Calculated properties

r2SCAN gives CrMgPd<sub>2</sub>Ti<sub>2</sub> in #123 a shear modulus of 40 GPa and a modulus of elasticity in tension of 108 GPa.

r2SCAN predicts that MgTi2Rh5Pd4 in Pmm2 has a shear modulus of 94 GPa and a modulus of elasticity in tension of 243 GPa.

PBE predicts that Ga<sub>3</sub>Ir<sub>3</sub>MoTi<sub>2</sub> in #167 has a shear modulus of 49.7 GPa and a modulus of elasticity in tension of 137 GPa.

r2SCAN gives In<sub>4</sub>IrLaMg in #123 a shear modulus of 45.4 GPa and a modulus of elasticity in tension of 113 GPa.

r2SCAN gives BiO<sub>4</sub>Ta in #15 a shear modulus of 70 GPa and a modulus of elasticity in tension of 174 GPa.

r2SCAN+rVV10 gives Ba2PtOsN2 in P-3m1 a shear modulus of 27 GPa and a modulus of elasticity in tension of 72 GPa.

PBEsol gives Li<sub>8</sub>SiSn in #83 a shear modulus of 15 GPa and a modulus of elasticity in tension of 39 GPa.

r2SCAN predicts that Ac2NiHfO6 in P21/c has a shear modulus of 71 GPa and a modulus of elasticity in tension of 185 GPa.

r2SCAN gives CoGeHf in #62 a shear modulus of 78 GPa.

r2SCAN predicts that AsCa<sub>2</sub>Rh<sub>2</sub> in #43 has a shear modulus of 33 GPa and a modulus of elasticity in tension of 86 GPa.

r2SCAN predicts that PdAs2O6 in P-31m has a shear modulus of 86 GPa and a modulus of elasticity in tension of 220 GPa.

r2SCAN gives Hf4NiCu in I422 a shear modulus of 16.9 GPa and a modulus of elasticity in tension of 49 GPa.